Simulation summary

| Formula | Symmetry | Functional | D_calc [g cm⁻³] | Mean nearest-neighbour (NN) spacing [Å] | Cell length a [Å] | c-axis lattice parameter [Å] | Average V-site bond length (3 nearest neighbors) [Å] |
|---|---|---|---|---|---|---|---|
| V2ZrS4Te2 | P-3m1 | r2SCAN+rVV10 | 4.718 | 2.511 | 3.565 | 18.44 | 2.352 |